When Au$_2$RbSbSe$_4$ [I222, orthorhombic] is calculated with HSE06, the calculated band gap is 1.27 eV.

We ran r²SCAN on Al$_2$MgLa$_3$ [P4/mmm, tetragonal] and found that its spin polarisation of the current, negative for the minority spin is 0.00 %, its lowest plasma frequency of any direction is 2.52 eV, its highest plasma frequency of any direction is 3.06 eV, its resistivity times mean free path is 26.1 10⁻¹⁶ Ω m², its resistivity times mean free path, along the best axis is 19.3 10⁻¹⁶ Ω m² and its resistivity times mean free path, along the worst axis is 31.5 10⁻¹⁶ Ω m².